Simulation summary

According to r²SCAN+rVV10 with HSE06 band edges, F-43m ErNiSb(100) on Fm-3m BaS(100) (remark: 4f levels left out) has a valence offset (film less substrate) of 2.91 eV and a conduction offset (film less substrate) of 0.24 eV.